First-principles data

monoclinic BiGa2O2(AsO4) (C2/c, #15); DFT-r2SCAN; effective hole mass along a direction tilted 16° from the c axis: 2.6 m₀; effective hole mass parallel to b: 4.7 m₀; hole effective mass at 16° from the normal to the bc plane: 14 m₀
Al3Sn(BO3)4 (R32); DFT-HSE06; magnitude of the largest Sn magnetic moment within atomic spheres: 0.23 Bohr magnetons